Simulation summary

At the r2SCAN meta-GGA level, Na8GeO6 (P63cm) shows an ab-plane effective electron mass of 0.41 m_e and a conduction-band effective mass along c of 0.40 m_e.
At the r2SCAN+rVV10 level, SrCd(OH)2Cl2 (P3m1) shows an ab-plane effective electron mass of 0.41 m_e and a conduction-band effective mass along c of 0.67 m_e.
According to r2SCAN+rVV10, Tc3Se4Cl (P-1) has an electron effective mass at 9° from the a axis of 0.53 m_e, a m_e* at 14° from b of 2.4 m_e and a conduction-band effective mass at 7° from the normal to the (001) plane of 12 m_e.
At the r2SCAN+U level, CaFeV(P2O7)2 (P1) shows a m_e* at 2° from b of 34 m_e.
At the r2SCAN meta-GGA level, TiV(PO4)3 (R3c) shows an ab-plane effective electron mass of 5.5 m_e and a conduction-band effective mass along c of 4.4 m_e.
According to r2SCAN+rVV10, CeScBr6 (P-31m) has a conduction-band effective mass along c of 4.5 m_e.
According to r2SCAN meta-GGA, Ag2SiS3 (Cmc21) has a conduction-band effective mass along c of 0.19 m_e, an electron effective mass along b of 0.28 m_e and an electron effective mass along [100] of 0.35 m_e.
At the r2SCAN+U level, Tl2ZnFeF6 (Immm) shows an electron effective mass along [100] of 0.51 m_e, an electron effective mass along b of 0.54 m_e and a conduction-band effective mass along c of 0.54 m_e.